formula  space group  theory  result
Th2Zn17-type Gd2Fe17  -  r2SCAN meta-GGA  ħω_p (intraband, unscreened) 3.27 eV; lowest plasmon frequency 8.69 eV; plasmonic figure of merit −ε′/ε″ at 633 nm 0.03; solar absorptance at zero transmittance 41 %; fraction of daylight transmitted by a 10-nm-thick film 23 %; spectral width of the indefinite-permittivity range 0.00 eV
Mg-Pt-In compound Mg6PtIn  R-3m  r2SCAN meta-GGA  ħω_p (intraband, unscreened) 5.73 eV; minimum unscreened plasma energy over polarizations 5.20 eV; lowest plasmon frequency 12.06 eV; plasmonic figure of merit −ε′/ε″ at 633 nm 0.84; solar absorptance at zero transmittance 27 %; fraction of daylight transmitted by a 10-nm-thick film 17 %
VMnRuZn  F-43m  r2SCAN meta-GGA  ħω_p (intraband, unscreened) 3.76 eV; lowest plasmon frequency 15.51 eV; solar absorptance at zero transmittance 43 %; fraction of daylight transmitted by a 10-nm-thick film 20 %; interband ε2 averaged over 800–2500 nm 37
Cu5Au2Si (copper gold silicide)  I4/mmm  r2SCAN meta-GGA  ħω_p (intraband, unscreened) 7.22 eV; minimum unscreened plasma energy over polarizations 6.99 eV; lowest plasmon frequency 12.89 eV; plasmonic figure of merit −ε′/ε″ at 633 nm 1.0; solar absorptance at zero transmittance 28 %; fraction of daylight transmitted by a 10-nm-thick film 35 %
Rh2SnSb (rhodium tin antimonide)  Pmn2_1  r2SCAN meta-GGA  ħω_p (intraband, unscreened) 3.50 eV; minimum unscreened plasma energy over polarizations 2.40 eV; lowest plasmon frequency 17.39 eV; solar absorptance at zero transmittance 49 %; fraction of daylight transmitted by a 10-nm-thick film 24 %; spectral width of the indefinite-permittivity range 0.08 eV
Ti-Ta-Ni-Pt compound TiTaNiPt  P4mm  r2SCAN meta-GGA  ħω_p (intraband, unscreened) 4.37 eV; minimum unscreened plasma energy over polarizations 3.19 eV; lowest plasmon frequency 12.69 eV; plasmonic figure of merit −ε′/ε″ at 633 nm 0.02; solar absorptance at zero transmittance 41 %; fraction of daylight transmitted by a 10-nm-thick film 19 %
Pd8Au2Se (palladium gold selenide)  Imm2  r2SCAN meta-GGA  ħω_p (intraband, unscreened) 3.08 eV; minimum unscreened plasma energy over polarizations 2.54 eV; lowest plasmon frequency 21.80 eV; plasmonic figure of merit −ε′/ε″ at 633 nm 0.40; solar absorptance at zero transmittance 36 %; fraction of daylight transmitted by a 10-nm-thick film 26 %
Sr-Ga-Al compound SrGa2Al2  I4/mmm  r2SCAN meta-GGA  ħω_p (intraband, unscreened) 4.37 eV; minimum unscreened plasma energy over polarizations 2.84 eV; lowest plasmon frequency 13.32 eV; solar absorptance at zero transmittance 42 %; fraction of daylight transmitted by a 10-nm-thick film 13 %; spectral width of the indefinite-permittivity range 0.10 eV